Calculated properties

We ran r2SCAN+U on Eu3FeO6 in Cmc21 and found that its net spin moment is 1.3 Bohr magnetons per atom. We ran r²SCAN on LaY₃ in Cmcm and found that its net spin moment is 0.5 Bohr magnetons per atom.